At the DFT (r2SCAN) level, Pd₂Cu₃Au in #65 shows a field gradient Vzz (Pd) of 1.95 ×10²¹ V/m², a field gradient's asymmetry (Pd) of 0.06, a quadrupole coupling size (Pd) of 31.2 MHz and a highest NQR line (Pd) of 9.35 MHz.
According to r2SCAN+rVV10 shifted to the HSE06 gap, C12H10Cl2N2O6 in P-1 has an onset of direct absorption at 1 per μm of 3.91 eV, a calculated onset above band gap of 0.01 eV, an onset of direct absorption at 10 per μm of 4.03 eV, a direct absorption at 589 nm of 0.00 per μm and an efficiency of an ideal solar cell 0.5 μm thick by direct absorption of 0.1 %.
At the hybrid DFT (HSE06) level, Cs₂BiF₆ in #225 shows a sizes of the largest moments within atomic spheres (Bi) of 0.14 μB and a sizes of the largest moments within atomic spheres (F) of 0.13 μB.
According to r2SCAN+rVV10 with HSE06 band edges, an I(Se) center in AgAuTeSe₃ in #11 (Wyckoff position 4f (0.06, 0.01, 0.29), growth conditions most favorable for the defect) (remark: further charges may be stable) has a formation energy with Fermi level in mid gap of 1.53 eV.
According to r2SCAN+U, Tl₂CuZnF₆ in #139 has a formation energy of -2.1 eV per atom.
According to DFT (r2SCAN), HfMnCo₂Ir₂Al₂ in #115 has a formation energy of -0.7 eV per atom.
According to r2SCAN with HSE06 band edges, a S(O) center in coesite (SiO₂) in #15 (Wyck. 8f, x/a = 0.21, y/b = 0.46, z/c = 0.98) (remark: further charges may be stable) has a zero phonon line (electron capture at charge +1) of 5.99 eV, a relaxation energy (electron capture at charge +1) of 1.24 eV, a mean phonon energy (electron capture at charge +1) of 81 meV, a lower bound on the Huang Rhys factor (electron capture at charge +1) of 15.3 and an emission peak if radiative (electron capture at charge +1) of 4.75 eV.
According to optB88-vdW, a Cl(F) center in LuF₃ in #221 (on 1 of 24 sublattice sites) (remark: doubtful: it includes the strain energy of another functional's geometry) has a substitution energy of 2.3 eV.
According to r2SCAN on a learned potential's paths, Cu migration by the interstitial mechanism in stannite Cu2CdSnS4 in I-42m (charge: 1, path: the easiest that leads in all three directions) has a migration barrier in all three directions of 0.20 eV.
According to hybrid DFT (HSE06), Zn₂In₃MnS₈ in #166 has a calculated band gap of 0.0 eV.
At the r2SCAN+U shifted to the HSE06 gap level, MgCo₃P₈O₂₄ in #5 shows an onset of direct absorption at 1 per μm of 5.64 eV, a calculated onset above band gap of 0.70 eV, an onset of direct absorption at 10 per μm of 8.69 eV, a direct absorption at 589 nm of 0.00 per μm and an efficiency of an ideal solar cell 0.5 μm thick by direct absorption of 0.0 %.
At the DFT (PBEsol) level, YAgTe2 in P-3m1 shows a formation energy of -0.9 eV per atom.